First-principles data

PET-MAD-S 1.6 (machine-learned potential) run on Zn2SSe [Cm] finished: volume of the conventional unit cell = 507.9 Å³, number of atoms in the cell = 24
EAM (force field) run on monoclinic PdPtCoFe9 [Pm] finished: volume of the conventional unit cell = 141.3 Å³, number of atoms in the cell = 12, volume per atom = 11.78 Å³
DFT-r2SCAN run on rhombohedral In3Ni8Y [R3m] finished: volume of the conventional unit cell (hexagonal axes, Z = 3) = 501.8 Å³
rev-vdW-DF2 run on rhombohedral MgPbSe2 [R-3m] finished: volume of the conventional unit cell (hexagonal axes) = 299.5 Å³, number of atoms in the cell = 12
r2SCAN+rVV10 run on trigonal AlInN2 [P3m1] finished: volume of the conventional unit cell (4 atoms) = 51.36 Å³, volume per atom = 12.84 Å³
DFT-PBEsol run on Pd2PtGe2 [Cmc21] finished: volume of the conventional unit cell = 310.5 Å³, number of formula units Z = 4, volume per atom = 15.52 Å³
DFT-PBEsol run on Mo2RhPt [Pmmm] finished: volume of the conventional unit cell = 58.33 Å³, number of atoms in the cell = 4, volume per atom = 14.58 Å³
MACE-MPA-0+D3(BJ) (machine-learned potential) run on rhombohedral HgGeF6 [R-3] finished: volume of the conventional unit cell (hexagonal axes) = 331.9 Å³, number of atoms in the cell = 24, volume per atom = 13.83 Å³
AM05 run on orthorhombic Al3NP2 [Imm2] finished: volume of the conventional unit cell = 197.5 Å³, number of formula units Z = 2
r2SCAN+rVV10 run on triclinic Bi5InMg6 [P-1] finished: volume of the conventional unit cell (Z = 1) = 324.8 Å³, volume per atom = 27.07 Å³
DFT-PBEsol run on Au8InSn2 [C2/m] finished: volume of the conventional unit cell (Z = 2) = 408.1 Å³
DFT-PBEsol run on trigonal NiCoRuGe6 [P3m1] finished: volume of the conventional unit cell (9 atoms) = 139.2 Å³
OFR2 run on anti-CdI2-type Ti2O [P-3m1] finished: volume of the conventional unit cell = 35.96 Å³, number of formula units Z = 1, volume per atom = 11.99 Å³
r2SCAN+rVV10 run on monoclinic Ge2WSe7 [C2/m] finished: volume of the conventional unit cell = 973.6 Å³, number of formula units Z = 4
DFT-r2SCAN run on orthorhombic GaAu2Mg2 [Immm] finished: volume of the conventional unit cell = 187.2 Å³, number of formula units Z = 2
DFT-r2SCAN run on tetragonal AlAgH4 [I-4] finished: volume of the conventional unit cell (12 atoms) = 163.1 Å³
DFT-PBE run on Mn3(CO3)2Br2 [P-3] finished: volume of the conventional unit cell (Z = 1) = 266.0 Å³, volume per atom = 20.46 Å³
DFT-r2SCAN run on FeCo3 [Fm-3m] finished: volume of the conventional unit cell (16 atoms) = 178.9 Å³
DFT-r2SCAN run on monoclinic Sn2As5 [C2/m] finished: volume of the conventional unit cell = 767.8 Å³, number of formula units Z = 4
HSE03 run on orthorhombic AgAuZr2 [Cmmm] finished: volume of the conventional unit cell (Z = 2) = 157.0 Å³
DFT-HSE06 run on orthorhombic Mn2Nb3Ta [Fmm2] finished: volume of the conventional unit cell = 407.9 Å³, number of formula units Z = 4
DFT-r2SCAN run on LiAgGa2Te4 [I-4] finished: volume of the conventional unit cell = 483.3 Å³, number of atoms in the cell = 16
DFT (LDA) run on hexagonal InKO2 [P6_3/mmc] finished: volume of the conventional unit cell (8 atoms) = 111.5 Å³
DFT-r2SCAN run on B1 CaTe finished: volume of the conventional unit cell = 260.8 Å³, number of atoms in the cell = 8, volume per atom = 32.60 Å³